Simulation summary

r²SCAN+rVV10 run on cubic Mo(110) on tetragonal CoF2(100) (remark: this method failed a lab check: work of separation) finished: ideal work of separation = 1.90 J/m²